IrAsSe in Pca21 / GW (G₀W₀@r2SCAN) / calculated bandgap energy 1.76 eV
L11 PtCu in R-3m / PBEsol + SOC / phonon cutoff energy 31 meV
tetragonal OsPrPO in P4/nmm / DFT-r2SCAN / Pr 5d PDOS per atom integrated over occupied states 1.5 / occupied Pr 5d band center relative to the Fermi level -4.08 eV / Os 5d PDOS per atom integrated over occupied states 7.2 / occupied Os 5d band center relative to the Fermi level -2.95 eV / P 3p PDOS per atom integrated over occupied states 3.5 / occupied P 3p band center relative to the Fermi level -4.64 eV
monoclinic C6H7BrN2O3Pb(100) slab in P21/c, terminated by Br over H / r2SCAN+rVV10 / direction-averaged surface stress (tensile positive) 0.1 N/m
hexagonal Co (cobalt) in P6/mmm / DFT-r2SCAN / d_NN(Co–Co) 2.27 angstrom
rhombohedral NiBa16Ge16Si15 in R3 / DFT-r2SCAN / ρ 5.02 g/cm^3 / formation energy ΔE_cp relative to the most competing phases 63 meV per atom / cohesive energy per atom 4.02 eV per atom / total density of states (TDOS) at E_F 0.22 per eV per atom
rhombohedral Y2SiBr2 in R-3m / r2SCAN+rVV10 / valence-band separation E_v1 − E_v2 0.00 eV
monoclinic SnRu2Y2 in C2/c / DFT-r2SCAN / zz component of the Y electric-field-gradient tensor in its principal axis system 6.73 ×10²¹ V/m² / Y quadrupolar asymmetry parameter η_Q 0.81 / zz component of the Ru electric-field-gradient tensor in its principal axis system 1.16 ×10²¹ V/m² / Ru quadrupolar asymmetry parameter η_Q 0.95 / size of the Ru NMR quadrupolar coupling C_Q 12.9 MHz / highest-frequency Ru NQR line 3.43 MHz